{"formula": "Ca2CoIr3Ga4", "sg": "P-4m2, #115", "xc": "r2SCAN meta-GGA", "electron occupation of the 4p subshell per gallium atom": 2.3, "occupied Ga 4p band centre relative to E_F [eV]": -3.32}
{"formula": "(NO)(IF5)(NO3)", "sg": "P-1", "xc": "r2SCAN+rVV10", "m_e* [m_0]": 5.40}
{"formula": "MgZr2Pd2", "sg": "P4/mbm, #127", "xc": "r2SCAN meta-GGA", "remark": "metallic, and in good metals electrons carry most of the heat", "ratio of bulk modulus to shear modulus": 2.91, "speed of longitudinal sound waves [km/s]": 4.99, "shear-wave speed c_s [km/s]": 2.42, "average sound velocity [km/s]": 2.72, "Debye temperature θ_D [K]": 302, "κ_ph,min [W/(m K)]": 0.76}
{"formula": "ZnSi3ON4", "sg": "C2/m, #12", "xc": "r2SCAN meta-GGA", "magnetic moment [μB/atom]": 0.0}
{"formula": "Be2SbI", "sg": "I-42d, #122", "case": "(100) face", "xc": "r2SCAN+rVV10", "remark": "perhaps lowered by a distortion", "surface energy per unit area [J/m2]": 0.6}
{"formula": "Ru2MnAl", "sg": "Fm-3m, #225", "xc": "r2SCAN meta-GGA", "density of electronic states at ε_F [per eV per atom]": 0.41}
{"formula": "SrLa2MgIr", "sg": "P4/mmm", "xc": "r2SCAN meta-GGA", "plasma frequency [eV]": 3.06, "root-mean-square Fermi velocity [×10⁵ m/s]": 4.97, "ρλ [×10⁻¹⁶ Ω m²]": 27.6, "smallest intraband plasma frequency [eV]": 2.57, "ω_p,max [eV]": 3.28, "ρλ product along the best axis [×10⁻¹⁶ Ω m²]": 24.3}
{"formula": "CaPt3Si2", "sg": "C2/m, #12", "xc": "r2SCAN meta-GGA", "density of electronic states at ε_F [per eV per atom]": 0.34}
{"formula": "La2ZnTi2O8", "sg": "P-4m2", "case": "electrons", "xc": "r2SCAN with spin–orbit coupling", "thermoelectric power at 900 K and a carrier density of 1e+18 cm⁻³ [uV/K]": -666, "thermoelectric power at 900 K and a carrier density of 1e+19 cm⁻³ [uV/K]": -468, "thermoelectric power at 900 K and a carrier density of 1e+20 cm⁻³ [uV/K]": -270, "thermoelectric power at 900 K and a carrier density of 1e+21 cm⁻³ [uV/K]": -83}
{"formula": "Na3Li3Fe3(PO4)4", "sg": "I213, #199", "xc": "r2SCAN+U", "mass per unit volume [g/cm^3]": 2.93, "energy relative to the most stable decomposition products [meV per atom]": 73}
{"formula": "CaMg2Au", "sg": "Cmcm, #63", "xc": "r2SCAN meta-GGA", "density of electronic states at ε_F [per eV per atom]": 0.46}
{"formula": "PbBrCl", "sg": "Pnma, #62", "case": "p-type conduction", "xc": "HSE06 with spin–orbit coupling", "thermoelectric power at 900 K and a carrier density of 1e+18 cm⁻³ [uV/K]": 779, "thermoelectric power at 900 K and a carrier density of 1e+19 cm⁻³ [uV/K]": 580, "thermoelectric power at 900 K and a carrier density of 1e+20 cm⁻³ [uV/K]": 383, "thermoelectric power at 900 K and a carrier density of 1e+21 cm⁻³ [uV/K]": 190}
{"formula": "Ti4Fe3Co", "sg": "R-3m, #166", "case": "(01-12) face", "xc": "r2SCAN meta-GGA", "work function [eV]": 3.6}
{"formula": "CaRu2Sn2B", "sg": "P4/mmm, #123", "xc": "r2SCAN meta-GGA", "electron occupation of the 2p subshell per boron atom": 2.3, "occupied B 2p band centre relative to E_F [eV]": -4.23}
{"formula": "Nb2Cr3Co", "sg": "R-3m, #166", "xc": "DFT (PBEsol)", "average volume per atom [Å^3/atom]": 13}
{"formula": "CdCN2", "sg": "R-3m", "case": "Cd vacancy, in equilibrium with the phases into which the crystal would decompose", "xc": "r2SCAN with HSE06 band edges", "remark": "further charges may be stable", "defect formation energy at the valence band maximum (q = +2) [eV]": 4.52, "defect formation energy at the valence band maximum (q = +1) [eV]": 5.13, "defect formation energy at the valence band maximum (q = 0) [eV]": 4.18, "defect formation energy at the valence band maximum (q = -2) [eV]": 5.32}
{"formula": "Cs2LaF5", "sg": "Pnma, #62", "case": "(011) face", "xc": "r2SCAN meta-GGA", "remark": "perhaps lowered by a distortion", "surface energy per unit area [J/m2]": 0.3}
{"formula": "Ag2InGaO4", "sg": "P-3m1", "case": "Mg on Ga's site, in equilibrium with the phases into which the crystal would decompose", "xc": "r2SCAN with HSE06 band edges", "defect formation energy at the valence band maximum (q = 0) [eV]": 0.92, "defect formation energy at the valence band maximum (q = -1) [eV]": 1.09}
{"formula": "La2SnS5", "sg": "Pbam, #55", "case": "temperature: 300 K", "xc": "r2SCAN meta-GGA", "median free path of the heat carriers [nm]": 14, "v_median of heat-carrying phonons [km/s]": 2.3, "median phonon lifetime (heat-carrying modes) [ps]": 5.6}
{"formula": "RbKMn2Br6", "sg": "C2/c, #15", "xc": "r2SCAN+U+rVV10", "electron effective mass m_e* at 15° from c [m_0]": 0.48, "CB effective mass m_e* at 15° from the a* direction [m_0]": 0.53, "electron effective mass along b [m_0]": 0.58}
{"formula": "Cu5Zn2Ge", "sg": "I4/mmm, #139", "xc": "r2SCAN meta-GGA", "mass per unit volume [g/cm^3]": 8.72, "energy relative to the most stable decomposition products [meV per atom]": 38, "E_coh per atom [eV per atom]": 3.32, "density of states at the Fermi level [per eV per atom]": 0.24}
{"formula": "1L WSSe (S side down)/Ti(10-11)", "xc": "r2SCAN+rVV10", "remark": "the sheet didn't stay whole", "unrelaxed W_sep [J/m2]": 3.26, "monolayer–substrate separation [Å]": 1.63, "contact work function [eV]": 4.06, "sheet-induced vacuum level shift [eV]": 0.190}
{"formula": "BaSrCu2S2F2", "sg": "P4mm", "case": "+1.2% shear strain between [110] and [001]", "xc": "DD-r2SCANH", "theoretical E_g [eV]": 3.5}
{"formula": "SrGa2O4", "sg": "P21/c", "case": "F on O's site, site 4e at 0.19 0.72 0.42, in the growth that favours it most", "xc": "r2SCAN with HSE06 band edges", "defect formation energy at the valence band maximum (q = +1) [eV]": -2.18, "defect formation energy at the valence band maximum (q = 0) [eV]": 1.56, "defect formation energy at the valence band maximum (q = -1) [eV]": 5.89}